First-principles data

Q: What does DFT-PBEsol give for Ag$_3$Pt$_3$La$_2$ (#38) (using the La$_2$Pt$_3$Hg$_3$ cell parameters)?
A: The electronic density of states near the Fermi level (within about 0.2 eV) is 0.505 states/eV per atom.